First-principles data

formula  space group  functional  remark  total magnetic moment per formula unit [Bohr magnetons]
orthorhombic Al2CS  Pna2_1  r2SCAN+rVV10  -  0.00
hexagonal Pt4GeV  P-6m2  AM05  another spin order may be lower  1.0
rhombohedral sodium chromium osmium oxide (Na2CrOsO6)  R-3  r²SCAN  -  2.0
rock-salt GeS  Fm-3m  r²SCAN  -  0.00
triclinic Sr16Y7Bi8GeO48  P1  r2SCANh  the magnetic order is undecided  1.00
tetragonal KTiF2Br2  P4/mmm  r²SCAN  another spin order may be lower  1.00
SrFeC  P21/c  r²SCAN  -  0.00
orthorhombic K2Au2TeSe  Pmmn  PBE  -  0.00
Ce2IrGe  P21/m  PBEsol  -  0.50
rhombohedral strontium platinum telluride (Sr3PtTe4)  R-3m  r²SCAN  -  0.00
tetragonal La-Ni-Co-Sn compound LaNiCoSn2  P4/nmm  LDA  another spin order may be lower  0.59
monoclinic lithium chromium fluoride (LiCrF4)  P2/m  PBEsol  another spin order may be lower  3.0
monoclinic nickel vanadium telluride (Ni2VTe3)  P2_1/m  r2SCAN+rVV10  -  0.00
orthorhombic Y-Co-In compound YCo2In  Pmma  PBEsol  other calculations of this phase find no net moment  2.19
Co3Ga2Al  P4/mmm  r²SCAN  -  0.00
cubic Laves phase SrPd2  Fd-3m  r²SCAN  -  0.00
tetragonal strontium platinum silicide (SrPt2Si2)  I4/mmm  r²SCAN  -  0.00
CoTiF6  R-3  r2SCAN+U  -  0.00
cuspidine-type Gd4Ga2O9  -  r²SCAN  -  0.00
rhombohedral silver bismuth telluride (AgBiTe2)  R-3m  r2SCAN+rVV10  -  0.00
monoclinic copper vanadium oxide (CuV3O9)  C2/c  r²SCAN  -  0.00
hexagonal In3As5F12  P6_3mc  r2SCAN+rVV10  -  0.00
hexagonal ScHfAsP  P6_3/mmc  r2SCAN+rVV10  -  0.00
Sc10RuAl3  P63/mmc  r²SCAN  -  0.00
orthorhombic sodium nickel vanadium oxide (NaNiVO4)  Imma  r²SCAN  -  0.00
Cu2HgSiO4  Pmn21  HSE06  -  0.00
rhombohedral strontium hafnium oxide (SrHfO3)  R-3  r²SCAN  -  0.00
tetragonal NaSr4SiS4  P-42_1m  r²SCAN  -  0.00
rhombohedral K2IBr  R-3m  PBE  -  0.00
cubic Hf-Ti-Mn compound HfTiMn2  Fm-3m  r²SCAN  -  3.6
triclinic yttrium zirconium niobium oxide (Y5ZrNbO12)  P1  r²SCAN  -  0.00
trigonal HfZrTiMnAl3  P3m1  HSE06  doubtful; another spin order may be lower  2.23